Simulation summary

Within r2SCAN+rVV10, Pd(111)/ZrSe3 monolayer (remark: the sheet didn't stay whole) is found to have a rigid work of separation of 1.781 J m-2, a vertical distance between the monolayer and the surface of 2.237 Å, a work function Φ of the contact of 5.360 eV and a change in vacuum level upon adsorption of the 2D material of -0.370 eV. Cs3CmSb2O6 (P-3m1) was studied in DFT (r2SCAN), where its main component Vzz of the EFG tensor at Sb equals -28.9 ×10²¹ V/m², its η of the EFG at Sb equals 0.00, its magnitude of e²qQ/h at the Sb site equals 380 MHz, its highest Sb NQR frequency equals 114 MHz, its main component Vzz of the EFG tensor at O equals 8.35 ×10²¹ V/m² and its η of the EFG at O equals 0.02. I1 O2 Rb5 (Cmcm, No. 63) was studied in r2SCAN+rVV10, where its computed smallest direct gap including spin–orbit coupling (SOC) equals 0.88 eV. Ge1 Ni15 Zn4 (P4/mmm, No. 123) was studied in DFT (r2SCAN), where its shear modulus of elasticity equals 81 GPa and its Young modulus equals 214 GPa. amorphous La61Al29Ba10 oxynitride with 31% N was studied in r2SCAN+rVV10 (remark: a learned potential made the glass; this method failed its lab check; its conductivities tend to be low), where its 100 K thermal conductivity by the Allen-Feldman (AF) method equals 0.382 W/(m·K), its 150 K thermal conductivity by the Allen-Feldman (AF) method equals 0.503 W/(m·K), its 200 K thermal conductivity by the Allen-Feldman (AF) method equals 0.584 W/(m·K), its 250 K thermal conductivity by the Allen-Feldman (AF) method equals 0.638 W/(m·K), its 400 K thermal conductivity by the Allen-Feldman (AF) method equals 0.719 W/(m·K) and its 500 K thermal conductivity by the Allen-Feldman (AF) method equals 0.742 W/(m·K). Within DFT (r2SCAN), the (20-21) surface of Ca4Au5Ge3 (P-6m2) is found to have a surface energy σ of 0.8 J m-2. Ru1 Sc1 Zn2 (I4/mmm, No. 139) was studied in PET-OMAD-S (machine-learned potential), where its lowest optical phonon frequency at Γ (imaginary shown as negative) equals 147.4 1/cm. Within r2SCAN+rVV10 with HSE06 band edges, a tellurium vacancy (VTe) in Ag2 Ge1 Hg1 S3 Te1 (Cm, No. 8) is found to have an E(2-/0) - E_VBM of 0.70 eV and an E_CBM - E(2-/0) of 0.10 eV. Au3 Sb4 Tb3 (I-43d, No. 220) was studied in DFT (r2SCAN), where its shear modulus of elasticity equals 43.8 GPa, its Young modulus equals 113 GPa, its Poisson's ratio equals 0.29, its volumetric mass density equals 10.6 g/cc, its bulk modulus equals 87.8 GPa and its A^U equals 0.00. rutile stannic oxide was studied in r2SCAN+SOC, where its undoped Seebeck coefficient at 900 K equals -814 μV K⁻¹. Cr1 N2 Sr1 (P21/c, No. 14) was studied in DFT (r2SCAN), where its electron effective mass mn* (density of states) equals 5.1 m₀, its electron effective density of states (Nc) at 300 K equals 2.9e+20 per cm³, its splitting between the lowest CB and the next like-spin CB equals 0.00 eV, its hole effective mass mp* equals 2.1 m₀, its density of states effective mass of holes equals 5.4 m₀ and its valence-band effective DOS at 300 K equals 3.2e+20 per cm³. SrPbCr2O8 (P-3m1) was studied in DFT (r2SCAN), where its effective mass of electrons in the (001) plane equals 2.5 m₀ and its me* along c equals 2.2 m₀. Ag1 Cl6 K1 Te1 (P312, No. 149) was studied in r2SCAN shifted to the HSE06 gap+SOC, where its direct absorption onset at α = 1 μm⁻¹ equals 3.35 eV, its computed onset–gap separation (E_onset − E_gap) equals 0.09 eV, its direct absorption onset at α = 10 μm⁻¹ equals 3.83 eV, its linear absorption coefficient (direct transitions, 589 nm) equals 0.00 per μm and its η_max of an ideal 0.5 μm thick solar cell (direct transitions only) equals 2.0 %. A strontium vacancy (VSr) in alpha-strontium carbodiimide was studied in r2SCAN with HSE06 band edges (remark: further charges may be stable), where its E(2-/-) - E_VBM equals 1.91 eV and its E_CBM - E(2-/-) equals 2.93 eV. Within DD-RSH-CAM, Li on Sr's site in Sr3Ga4O9 (P-1) (site 2i at 0.06 0.05 0.19) is found to have a ZPL energy for electron capture by the 0 charge state of 3.73 eV, a relaxation energy E_rel (electron capture, initial charge 0) of 1.31 eV, an avg. phonon energy (e⁻ capture at q = 0) of 53 meV, a lower limit of the Huang-Rhys parameter for electron capture at q = 0 of 24.5, a classical electron capture barrier ΔEb (initial charge 0) of 1.12 eV and an emission peak energy for radiative electron capture in charge state 0 of 2.42 eV. Within DFT (r2SCAN), Y4Rh2Ag (R-3m) is found to have a bare intraband plasma frequency ħω_p of 4.13 eV, a smallest eigenvalue of the unscreened plasma frequency tensor of 3.97 eV, an energy of the lowest plasmon mode of 11.26 eV, a quasi-static Q_LSPR (−ε1/ε2) at 633 nm of 0.42, a fraction of incident sunlight absorbed by an opaque specimen of 45 % and a T_vis of a 10 nm film of 40 %. C2 Ge1 Sc4 Zn1 (P-6m2, No. 187) was studied in DFT (r2SCAN), where its magnetization M equals 0.1 μ_B/atom. Within DFT (r2SCAN), Nb1 Pd1 Zn1 (Cmcm, No. 63) is found to have a plasma energy of 5.42 eV, a root mean square (RMS) electron velocity on the Fermi surface of 6.13 ×10⁵ m/s, a product of resistivity and mean free path of 11.9 ×10⁻¹⁶ Ω m², a lowest free-carrier plasma energy of 4.30 eV, an ωp,max of 5.96 eV and a product of bulk resistivity and mean free path (ρ0λ) along the optimal axis of 10.2 ×10⁻¹⁶ Ω m². Within r2SCAN+U, the (001) surface of DyFeO3 (Pnma) (ending in O over 2 O and Dy) (remark: 4f moments left out) is found to have a magnetization integrated within the sphere around each topmost Fe atom of 3.78 Bohr magnetons. Within hybrid DFT (HSE06), B18 C1 Sc1 Si4 (C2/m, No. 12) is found to have a computed band gap of 1.6 eV. Al12 Pt7 Sc2 (P-6, No. 174) was studied in DFT (r2SCAN), where its electron occupation of the 3d subshell per scandium atom equals 1.7, its band center ε_3d − EF of occupied Sc states equals -2.29 eV, its electron occupation of the 5d subshell per platinum atom equals 9.0, its band center ε_5d − EF of occupied Pt states equals -4.44 eV, its electron occupation of the 3p subshell per aluminum atom equals 2.2 and its band center ε_3p − EF of occupied Al states equals -4.29 eV. O2 Rb1 Sb1 (C2/c, No. 15) was studied in r2SCAN+D3(BJ)-ATM, where its direction-averaged optical dielectric constant equals 3.390 and its polarization-averaged long-wavelength refractive index equals 1.841. B1 Bi2 Ti4 (I4/m, No. 87) was studied in DFT (r2SCAN) (remark: metallic, and in good metals electrons carry most of the heat), where its ratio of bulk modulus to shear modulus equals 1.64, its longitudinal sound velocity vL equals 4.41 km/s, its transverse sound velocity equals 2.56 km/s, its Debye velocity equals 2.84 km/s, its Debye temperature (ΘD) equals 319 K and its theoretical minimum κL equals 0.76 W/(m·K). Within rev-vdW-DF2+U, Lu4SnSiS2 (I-4m2) is found to have a DOS within ~0.2 eV of EF of 0.228 states/eV per atom.